MgO₈V₄ in #6
functional: r2SCAN+U
principal component of the electric field gradient at the magnesium site: -2.13 ×10²¹ V/m²
Mg quadrupolar asymmetry parameter ηQ: 0.54
absolute value of eQV_zz/h at the magnesium nucleus: 10.3 MHz
highest NQR transition frequency for Mg: 2.93 MHz

GeMg₂O₈Si₂(001) surface in #12, 22.9 Å thick film
functional: HSE06
surface electron affinity: 3.5 eV